| Compound | Space group | Case | Method | Remark | Highest zone-center phonon [cm⁻¹] |
|---|---|---|---|---|---|
| BaCa2O2SrTe2 | #156 | (0001) in-plane biaxial strain of +3.6%, no out-of-plane cell relaxation | GGA-PBEsol | without LO-TO splitting | 530 |